Simulation summary

We ran r²SCAN on Ag₃Ba₂Ga₅ (P4̄m2, tetragonal) and found that its stiffness coefficient c11 is 75.6 GPa, its stiffness coefficient c12 is 37.8 GPa, its stiffness coefficient c13 is 46.4 GPa, its stiffness coefficient c33 is 81.5 GPa, its stiffness coefficient c44 is 19.1 GPa and its stiffness coefficient c66 is 20.2 GPa.
When Ge₂MgNi (Cmcm, orthorhombic) is calculated with r²SCAN, the stiffness coefficient c11 is 168 GPa, the stiffness coefficient c12 is 63.2 GPa, the stiffness coefficient c13 is 75.4 GPa, the stiffness coefficient c22 is 153 GPa, the stiffness coefficient c23 is 51.1 GPa and the stiffness coefficient c33 is 146 GPa.
We ran r²SCAN+rVV10 on CuHgInTe3 (Cm) and found that its stiffness coefficient c44 is 22.6 GPa, its stiffness coefficient c55 is 19.8 GPa, its stiffness coefficient c66 is 13.5 GPa, its stiffness coefficient c15 is -2.4 GPa, its stiffness coefficient c25 is -6.4 GPa and its stiffness coefficient c35 is 8.2 GPa.
We ran r²SCAN+rVV10 on AgBiCeS₄ (Imma, orthorhombic) and found that its stiffness coefficient c44 is 19.4 GPa, its stiffness coefficient c55 is 20.2 GPa and its stiffness coefficient c66 is 10.8 GPa.
We ran r²SCAN on O₈Sn₃Zn₂ (P6₃mc, hexagonal) and found that its stiffness coefficient c11 is 307 GPa, its stiffness coefficient c12 is 131 GPa, its stiffness coefficient c13 is 85.0 GPa, its stiffness coefficient c33 is 153 GPa and its stiffness coefficient c44 is 29.6 GPa.
When europium orthotantalate (EuTaO₄) (C2/c, monoclinic) is calculated with r²SCAN, the stiffness coefficient c46 is -4.6 GPa.
When MgSr₈Zn₂ (C2/m, monoclinic) is calculated with r²SCAN (remark: elastically unstable), the stiffness coefficient c46 is 2.8 GPa.
When Cu₄Sr₃ (Cmcm, orthorhombic) is calculated with r²SCAN, the stiffness coefficient c44 is 17.1 GPa, the stiffness coefficient c55 is 27.7 GPa and the stiffness coefficient c66 is 18.2 GPa.
We ran r²SCAN on Ag₂BInSe₄ (I4̄, tetragonal) and found that its stiffness coefficient c16 is -0.4 GPa.
We ran r²SCAN on Ag₂F₈SiSr (P2/m, monoclinic) and found that its stiffness coefficient c11 is 76.7 GPa, its stiffness coefficient c12 is 40.9 GPa, its stiffness coefficient c13 is 29.0 GPa, its stiffness coefficient c22 is 116 GPa, its stiffness coefficient c23 is 42.9 GPa and its stiffness coefficient c33 is 76.2 GPa.
When copper tungstate (CuWO₄) (P1̄, triclinic) is calculated with r²SCAN, the stiffness coefficient c45 is -15.7 GPa, the stiffness coefficient c46 is 2.5 GPa and the stiffness coefficient c56 is 5.1 GPa.
When AgGa₇ (Fm3̄m, cubic) is calculated with r²SCAN, the stiffness coefficient c11 is 79.2 GPa, the stiffness coefficient c12 is 58.3 GPa and the stiffness coefficient c44 is 8.8 GPa.
We ran r²SCAN on Ru₅ScV₄ (P4/mmm, tetragonal) and found that its stiffness coefficient c11 is 365 GPa, its stiffness coefficient c12 is 155 GPa, its stiffness coefficient c13 is 157 GPa, its stiffness coefficient c33 is 344 GPa, its stiffness coefficient c44 is 97.6 GPa and its stiffness coefficient c66 is 87.1 GPa.
We ran r²SCAN on Ag4ZnPd3O8 (C2/m) and found that its stiffness coefficient c55 is 9.7 GPa and its stiffness coefficient c66 is 34.7 GPa.
We ran r²SCAN+rVV10 on AuSe₆Ta₂ (C2/m, monoclinic) and found that its stiffness coefficient c44 is 18.8 GPa, its stiffness coefficient c55 is 13.7 GPa, its stiffness coefficient c66 is 8.5 GPa, its stiffness coefficient c15 is 4.4 GPa, its stiffness coefficient c25 is 2.7 GPa and its stiffness coefficient c35 is 12.9 GPa.
When Bi₂Ge₂La₅ (Cmce, orthorhombic) is calculated with r²SCAN+rVV10, the stiffness coefficient c11 is 112 GPa, the stiffness coefficient c12 is 23.8 GPa, the stiffness coefficient c13 is 25.5 GPa, the stiffness coefficient c22 is 87.1 GPa, the stiffness coefficient c23 is 26.7 GPa and the stiffness coefficient c33 is 89.1 GPa.
When 12H-Ba₆Na₂O₁₇Ru₂V₂ is calculated with r²SCAN, the stiffness coefficient c11 is 131 GPa, the stiffness coefficient c12 is 53.2 GPa, the stiffness coefficient c13 is 45.5 GPa, the stiffness coefficient c33 is 167 GPa and the stiffness coefficient c44 is 34.8 GPa.
We ran r²SCAN+rVV10 on CsK2Ag3Sb2 (R-3m) and found that its stiffness coefficient c11 is 39.2 GPa, its stiffness coefficient c12 is 15.3 GPa, its stiffness coefficient c13 is 16.2 GPa, its stiffness coefficient c33 is 38.1 GPa, its stiffness coefficient c44 is 17.3 GPa and its stiffness coefficient c14 is -4.5 GPa.
We ran r²SCAN on SrCuSbOSe2 (P21/m) and found that its stiffness coefficient c44 is 29.2 GPa, its stiffness coefficient c55 is 26.5 GPa, its stiffness coefficient c66 is 20.7 GPa, its stiffness coefficient c15 is 2.3 GPa, its stiffness coefficient c25 is -4.7 GPa and its stiffness coefficient c35 is 10.8 GPa.
We ran r²SCAN on B₄C₃Ni₄Sc₃ (I4/mmm, tetragonal) and found that its stiffness coefficient c11 is 315 GPa, its stiffness coefficient c12 is 148 GPa, its stiffness coefficient c13 is 121 GPa, its stiffness coefficient c33 is 360 GPa, its stiffness coefficient c44 is 82.3 GPa and its stiffness coefficient c66 is 159 GPa.
When CoRuSc₂ (Fm3̄m, cubic) is calculated with r²SCAN, the stiffness coefficient c11 is 216 GPa, the stiffness coefficient c12 is 65.3 GPa and the stiffness coefficient c44 is 52.1 GPa.
We ran r²SCAN on zirconyl sulfate (ZrO(SO₄)) (C2/c, monoclinic) and found that its stiffness coefficient c46 is -33.8 GPa.
When MnFeGe (Pmmn) is calculated with r²SCAN, the stiffness coefficient c44 is 52.5 GPa, the stiffness coefficient c55 is 61.5 GPa and the stiffness coefficient c66 is 89.1 GPa.
We ran r²SCAN on Al₄Ba₂Ga₃Si (P4̄m2, tetragonal) and found that its stiffness coefficient c11 is 93.2 GPa, its stiffness coefficient c12 is 40.0 GPa, its stiffness coefficient c13 is 35.2 GPa, its stiffness coefficient c33 is 108 GPa, its stiffness coefficient c44 is 54.6 GPa and its stiffness coefficient c66 is 38.7 GPa.